Within HSE, CsCeThTe6 (Amm2) is found to have a max abs(m) in Ce atomic spheres of 1.00 μ_B.
Within HSE, C4H8CoO7 (P-1) is found to have a max abs(m) in Co atomic spheres of 2.64 μ_B.
Within HSE, Zn3Fe2O7 (Cmc21) is found to have a max abs(m) in Fe atomic spheres of 3.33 μ_B.
(O2)PbF5 (P-1) was studied in HSE, where its max abs(m) in O atomic spheres equals 0.28 μ_B.
Within HSE, AgGa4Se7 (Pmn21) is found to have a max abs(m) in Se atomic spheres of 0.23 μ_B.
LiPb2IrO6 (R3) was studied in HSE, where its max abs(m) in Ir atomic spheres equals 0.50 μ_B.
Sr2AgRhO5 (Cmcm) was studied in HSE, where its max abs(m) in Rh atomic spheres equals 0.64 μ_B, its max abs(m) in O atomic spheres equals 0.23 μ_B and its max abs(m) in Ag atomic spheres equals 0.17 μ_B.
CsNpVBr6 (P312) was studied in HSE, where its max abs(m) in Np atomic spheres equals 3.77 μ_B and its max abs(m) in V atomic spheres equals 2.59 μ_B.
Within HSE, Zn3Fe4Mo6O24 (P-1) is found to have a max abs(m) in Fe atomic spheres of 3.44 μ_B and a max abs(m) in Mo atomic spheres of 0.38 μ_B.
CaCu3Sn4O12 (Im-3) was studied in HSE, where its max abs(m) in Cu atomic spheres equals 0.74 μ_B.
Within HSE, CsCuBrF2 (Cmcm) is found to have a max abs(m) in Cu atomic spheres of 0.72 μ_B.
Within HSE, BaDy2MnO5 (Pnma) (remark: 4f moments left out) is found to have a max abs(m) in Mn atomic spheres of 3.96 μ_B.
BiWO2 (R-3m) was studied in HSE, where its max abs(m) in W atomic spheres equals 1.47 μ_B.
Within HSE, Rb3TiF6 (P-1) is found to have a max abs(m) in Ti atomic spheres of 0.72 μ_B.
Within HSE, Ca3Ag(CO3)4 (C2) is found to have a max abs(m) in Ag atomic spheres of 0.36 μ_B and a max abs(m) in O atomic spheres of 0.11 μ_B.
Within HSE, C18H8CuF4N2O4 (P-1) is found to have a max abs(m) in Cu atomic spheres of 0.73 μ_B.